DFT results

Compound & Space group & Theory & Result \\
\hline
ZrTiS4 & P-4m2 & RPBE & cell volume 121.0 Å³; number of formula units Z 1 \\
Fe3Ru5 & P2/m & DFT-r2SCAN & cell volume 104.0 Å³; number of formula units Z 1; volume per atom 13.00 Å³ \\
orthorhombic CoCu & Cmmm & EAM (force field) & cell volume 46.78 Å³; number of formula units Z 2 \\
cubic Li$_2$AgCd & F$\bar{4}$3m & DFT-PBEsol & cell volume (Z = 4) 269.5 Å³ \\
Y4As3S & Cmmm & PET-OMAD-S (machine-learned potential) & cell volume 366.1 Å³; number of atoms in the cell 16; volume per atom 22.88 Å³ \\
La3Ir3Ga2 & Cmcm & PET-OMat-S (machine-learned potential) & cell volume (Z = 4) 723.2 Å³ \\
orthorhombic Sc$_2$Mg$_3$Zr$_2$ & Cmmm & DFT-r2SCAN & cell volume 329.3 Å³; number of atoms in the cell 14 \\
tetragonal OsGa$_3$ & P4$_2$/mnm & DFT-r2SCAN & cell volume (Z = 4) 285.3 Å³ \\
hexagonal In$_2$N & P6$_3$mc & mBEEF & cell volume (6 atoms) 103.4 Å³ \\
Nb7Mo & P4/mmm & MS0 & cell volume 139.5 Å³; number of formula units Z 1 \\
orthorhombic ErWO$_4$ & Cmmm & MACE-MPA-0 (machine-learned potential) & cell volume 160.2 Å³; number of formula units Z 2; volume per atom 13.35 Å³ \\
FeB-type hafnium monosilicide & - & DFT (LDA) & cell volume 130.2 Å³; number of formula units Z 4 \\
trigonal YCrTaO$_6$ & P$\bar{3}$1c & r²SCAN+U & cell volume 218.7 Å³; number of formula units Z 2 \\
trigonal CuBe$_2$CrO$_4$ & P$\bar{3}$m1 & r²SCAN+U & cell volume (8 atoms) 69.76 Å³ \\
orthorhombic CuHf$_2$O$_5$ & Pnma & DFT-r2SCAN & cell volume 396.8 Å³; number of formula units Z 4 \\
rhombohedral Ag$_2$Se$_3$ & R$\bar{3}$m & r²SCAN+D3(BJ) & cell volume (hexagonal axes, 15 atoms) 305.2 Å³ \\